{"compound": "Al₂FeRbF₉", "space_group": "Cmmm, No. 65", "method": "DFT (r2SCAN)", "largest atomic moment [μB]": 3.29, "magnetisation [T]": 0.00, "lead of parallel spins over the best other order [meV per magnetic atom]": -50}